With DFT-HSE06, we obtain for FrMn(HSO4)(SO4)·2H2O (P1) a calculated least direct gap of 5.60 eV and a calculated band gap with spin-orbit coupling of 5.51 eV.
With r2SCAN+rVV10, we obtain for Zn₄MnTe₅ (Cm, monoclinic) a calculated least direct gap of 1.95 eV and a calculated band gap with spin-orbit coupling of 1.73 eV.